Computed values

r2SCAN predicts that CmCo<sub>2</sub> (I4<sub>1</sub>/amd, No. 141) has a ΔH<sub>f</sub> of -0.04 eV atom⁻¹.

vdW-DF-cx gives HfSnPtSe<sub>5</sub>S (P1, No. 1) (remark: doubtful: it includes the strain energy of another functional's geometry) a ΔH<sub>f</sub> of -0.66 eV atom⁻¹.

r2SCAN gives Zr<sub>3</sub>Mn<sub>7</sub>Fe<sub>2</sub> (R-3m, No. 166) a ΔH<sub>f</sub> of -0.03 eV atom⁻¹.

r2SCAN gives a random alloy of Lu1.3In0.7Si2O7 (C2/m) a ΔH<sub>f</sub> of -3.14 eV atom⁻¹.

r2SCAN gives BaMgF6 (C2/m) a ΔH<sub>f</sub> of -2.94 eV atom⁻¹.

BEEF-vdW gives Sc<sub>5</sub>SbBi<sub>4</sub> (Immm, No. 71) (remark: doubtful: it includes the strain energy of another functional's geometry) a ΔH<sub>f</sub> of -0.66 eV atom⁻¹.

r2SCAN gives Ga<sub>11</sub>Ti<sub>2</sub>V<sub>11</sub>O<sub>48</sub> (P1, No. 1) a ΔH<sub>f</sub> of -2.37 eV atom⁻¹.

LDA gives HfZrTiS6 (Cm, #8) (remark: doubtful: it includes the strain energy of another functional's geometry) a ΔH<sub>f</sub> of -1.60 eV atom⁻¹.

r2SCAN gives Ba2Sr3O5 (Cmcm) a ΔH<sub>f</sub> of -2.86 eV atom⁻¹.

r2SCAN predicts that Ta<sub>3</sub>V<sub>7</sub>Si<sub>6</sub> (Cm, No. 8) has a ΔH<sub>f</sub> of -0.61 eV atom⁻¹.

r2SCAN gives Y2Rh3PdGa4 (P-4m2) a ΔH<sub>f</sub> of -0.86 eV atom⁻¹.

r2SCAN predicts that Ti<sub>2</sub>VAuN (P4/mmm, No. 123) has a ΔH<sub>f</sub> of -1.05 eV atom⁻¹.

LDA predicts that In<sub>4</sub>Sn<sub>4</sub>Bi<sub>3</sub>Sb (P-43m, No. 215) has a ΔH<sub>f</sub> of 0.12 eV atom⁻¹.

r2SCAN gives ordered Sc<sub>3</sub>Hf<sub>1.5</sub>Zr<sub>0.5</sub> (P2<sub>1</sub>/m, No. 11) a ΔH<sub>f</sub> of 0.06 eV atom⁻¹.

LDA predicts that CoNiGe<sub>2</sub>Si<sub>2</sub> (R-3m, No. 166) (remark: doubtful: it includes the strain energy of another functional's geometry) has a ΔH<sub>f</sub> of -0.40 eV atom⁻¹.

r2SCAN gives Ba<sub>3</sub>CaRuO<sub>6</sub> (R-3c, No. 167) a ΔH<sub>f</sub> of -2.59 eV atom⁻¹.

r2SCAN predicts that TbDyCu<sub>2</sub>O<sub>2</sub>Se<sub>2</sub> (P4mm, No. 99) has a ΔH<sub>f</sub> of -2.21 eV atom⁻¹.

optPBE-vdW gives ZrNb2ReS8 (P3m1, #156) (remark: doubtful) a ΔH<sub>f</sub> of -1.07 eV atom⁻¹.

MS0 predicts that Ga<sub>2</sub>VPO<sub>8</sub> (P-4, No. 81) (1 + 1 superlattice) (remark: doubtful: it includes the strain energy of another functional's geometry) has a ΔH<sub>f</sub> of -2.26 eV atom⁻¹.

MACE-MPA-0 (machine-learned potential) gives W<sub>3</sub>TaS<sub>2</sub>Se<sub>4</sub>Te<sub>2</sub> (P3m1, No. 156) (P3m1 order with 4% unlike pairs) (remark: doubtful: it includes the strain energy of another functional's geometry) a ΔH<sub>f</sub> of -0.53 eV atom⁻¹.

PBEsol gives SrMg<sub>2</sub>AsP (P-3m1, No. 164) (2 + 2 superlattice) a ΔH<sub>f</sub> of -0.96 eV atom⁻¹.

r2SCAN gives TlIr(SO<sub>4</sub>)<sub>2</sub> (P-3, No. 147) a ΔH<sub>f</sub> of -1.22 eV atom⁻¹.

r2SCAN predicts that FrCsAgAlCl<sub>6</sub> (F-43m, No. 216) has a ΔH<sub>f</sub> of -1.80 eV atom⁻¹.

PBEsol gives ordered Sn<sub>0.375</sub>Ge<sub>0.625</sub> (Pmm2, No. 25) a ΔH<sub>f</sub> of 0.05 eV atom⁻¹.

r2SCAN predicts that Lu<sub>4</sub>Ru<sub>7</sub>Ge<sub>6</sub> (Im-3m, No. 229) has a ΔH<sub>f</sub> of -0.65 eV atom⁻¹.

r2SCAN gives Th<sub>7</sub>Ir<sub>3</sub> (P6<sub>3</sub>mc, No. 186) a ΔH<sub>f</sub> of -0.71 eV atom⁻¹.

r2SCAN+U predicts that Na<sub>3</sub>Li<sub>3</sub>Ti<sub>2</sub>F<sub>12</sub> (P-1, No. 2) has a ΔH<sub>f</sub> of -3.36 eV atom⁻¹.

r2SCAN+rVV10 gives BiSbTe<sub>3</sub> (C2/m, No. 12) a ΔH<sub>f</sub> of -0.19 eV atom⁻¹.

r2SCAN gives V<sub>3</sub>Pd<sub>6</sub>Pt<sub>2</sub> (P-1, No. 2) a ΔH<sub>f</sub> of -0.31 eV atom⁻¹.

HSE06+D3 gives Bi<sub>2</sub>Sb<sub>2</sub>Te<sub>3</sub>Se<sub>3</sub> (R3m, No. 160) a ΔH<sub>f</sub> of -0.28 eV atom⁻¹.

PBEsol gives Pb4SSeTe2 (Fmmm) a ΔH<sub>f</sub> of -0.43 eV atom⁻¹.

r2SCAN gives Y4Sn2N (I4/mmm) a ΔH<sub>f</sub> of -1.15 eV atom⁻¹.